Calculations on AgBS2 in I-42d with r2SCAN (remark: signs depend on the cell's orientation) yield a purely electronic Pockels coefficient r41 of -1.34 pm/V and a purely electronic Pockels coefficient r63 of -1.22 pm/V.

Calculations on AgGaSnSe4 in I-4 with r²SCAN and r²SCAN+rVV10 (remark: signs depend on the cell's orientation) yield a purely electronic Pockels coefficient r41 of -3.86 pm/V, a purely electronic Pockels coefficient r63 of -3.91 pm/V, a purely electronic Pockels coefficient r51 of 0.35 pm/V and a purely electronic Pockels coefficient r13 of 0.35 pm/V.

With r2SCAN, we obtain for chalcopyrite-type LiPN2 (remark: signs depend on the cell's orientation) a purely electronic Pockels coefficient r41 of -0.77 pm/V and a purely electronic Pockels coefficient r63 of -0.80 pm/V.

Calculations on Na3VO3S in R3c with r2SCAN (remark: signs depend on the cell's orientation) yield a purely electronic Pockels coefficient r13 of 1.83 pm/V, a purely electronic Pockels coefficient r51 of 1.56 pm/V, a purely electronic Pockels coefficient r33 of -1.85 pm/V and a purely electronic Pockels coefficient r22 of 0.35 pm/V.

With r²SCAN and r²SCAN+rVV10, we obtain for Ba2YGaS5 in Cmc21 (remark: signs depend on the cell's orientation) a purely electronic Pockels coefficient r23 of -0.78 pm/V, a purely electronic Pockels coefficient r42 of -0.79 pm/V, a purely electronic Pockels coefficient r33 of -0.59 pm/V, a purely electronic Pockels coefficient r13 of 0.81 pm/V and a purely electronic Pockels coefficient r51 of 0.88 pm/V.